SrGeTeO6 (P312), O self-interstitial (O(i)), under the most favorable growth conditions for the defect by r2SCAN with HSE06 band edges -> formation energy at the VBM for charge state 0 2.95 eV, formation energy at the VBM for charge state -1 7.11 eV
cubic antiperovskite Ca3GeO, O self-interstitial (O(i)), under the most favorable growth conditions for the defect by r2SCAN with HSE06 band edges (remark: further charges may be stable) -> formation energy at the VBM for charge state 0 2.18 eV, formation energy at the VBM for charge state -1 2.91 eV, formation energy at the VBM for charge state -2 3.92 eV
PbFCl-type SrClF, H in an interstitial position (H(i)), under the most favorable growth conditions for the defect by r2SCAN with HSE06 band edges (remark: further charges may be stable) -> formation energy at the VBM for charge state +1 -1.17 eV, formation energy at the VBM for charge state 0 3.33 eV, formation energy at the VBM for charge state -1 7.85 eV
RbLuO2 (R-3m), F substituting for O (F(O)), under the most favorable growth conditions for the defect by r2SCAN with HSE06 band edges (remark: further charges may be stable) -> formation energy at the VBM for charge state +1 -2.24 eV, formation energy at the VBM for charge state 0 2.74 eV
AgHg2BS4 (Pmn21), S vacancy, site 4b at 0.21 0.68 0.58, in the growth that favours it most by r2SCAN with HSE06 band edges (remark: further charges may be stable) -> formation energy at the VBM for charge state +2 -1.08 eV, formation energy at the VBM for charge state 0 0.34 eV, formation energy at the VBM for charge state -1 2.38 eV, formation energy at the VBM for charge state -2 3.95 eV
ordered MgSe0.5S0.5 (P3m1), H in an interstitial position (H(i)), under the most favorable growth conditions for the defect by r2SCAN with HSE06 band edges -> formation energy at the VBM for charge state +1 -0.21 eV, formation energy at the VBM for charge state 0 2.79 eV, formation energy at the VBM for charge state -1 4.37 eV
ordered CdTe0.875Se0.125 (F-43m), Te vacancy defect (Vac(Te)), Wyckoff position 4a at (0, 0, 0), chemical potentials most favourable to the defect by r2SCAN+rVV10 with HSE06 band edges (remark: further charges may be stable) -> formation energy at the VBM for charge state +2 0.10 eV, formation energy at the VBM for charge state 0 1.54 eV
tetragonal SrZrO3 (I4/mcm), La substituting for Sr (La(Sr)), under the most favorable growth conditions for the defect by r2SCAN with HSE06 band edges (remark: further charges may be stable; The perfect crystal gains by a distortion that a defect or a carrier set off in another calculation, so it is probably unstable at 0 K, and these numbers are for the undistorted form) -> formation energy at the VBM for charge state +1 -4.42 eV